Calculated properties

r2SCAN with spin–orbit coupling predicts that conduction electrons in strontium magnesium fluoride (Sr4Mg3F14) in P-62m has a Seebeck coefficient at 300 K (doping 1e+18 per cm³) of -414 μV/K, a Seebeck coefficient at 300 K (doping 1e+19 per cm³) of -223 μV/K and a Seebeck coefficient at 300 K (doping 1e+20 per cm³) of -74 μV/K.

r2SCAN with spin–orbit coupling gives p-type conduction in Y2Be2GeO7 in P-42_1m (remark: The holes are so heavy that they may hop rather than move in bands, which the calculation assumes) a Seebeck coefficient at 300 K (doping 1e+18 per cm³) of 787 μV/K, a Seebeck coefficient at 300 K (doping 1e+19 per cm³) of 589 μV/K, a Seebeck coefficient at 300 K (doping 1e+20 per cm³) of 392 μV/K and a Seebeck coefficient at 300 K (doping 1e+21 per cm³) of 202 μV/K.

HSE06 with spin–orbit coupling predicts that p-type conduction in B2 RhAl has a Seebeck coefficient at 300 K (doping 1e+18 per cm³) of -3 μV/K, a Seebeck coefficient at 300 K (doping 1e+19 per cm³) of -3 μV/K, a Seebeck coefficient at 300 K (doping 1e+20 per cm³) of -3 μV/K and a Seebeck coefficient at 300 K (doping 1e+21 per cm³) of -2 μV/K.

r2SCAN with spin–orbit coupling gives conduction electrons in Sr2H3I in P-3m1 a Seebeck coefficient at 300 K (doping 1e+18 per cm³) of -644 μV/K, a Seebeck coefficient at 300 K (doping 1e+19 per cm³) of -446 μV/K, a Seebeck coefficient at 300 K (doping 1e+20 per cm³) of -251 μV/K and a Seebeck coefficient at 300 K (doping 1e+21 per cm³) of -94 μV/K.